Crystal  Symmetry  Method  Remark  Lattice thermal conductivity along a at 300 K by the Boltzmann equation in r2SCAN+U [W/(m K)]  Lattice thermal conductivity along b at 300 K by the Boltzmann equation in r2SCAN+U [W/(m K)]  Lattice thermal conductivity along c at 300 K by the Boltzmann equation in r2SCAN+U [W/(m K)]  Lattice thermal conductivity in its best direction at 300 K by the Boltzmann equation in r2SCAN+U [W/(m K)]  Mean lattice thermal conductivity with one isotope of each element at 300 K by the Boltzmann equation in r2SCAN+U [W/(m K)]
Li2NiO2F  C2/m  r2SCAN+U  without scattering by spins  7.85  13.95  2.67  13.95  8.27
RaCu(PO4)F  P2_12_12_1  r2SCAN+U  without scattering by spins  1.57  1.97  1.77  1.97  1.78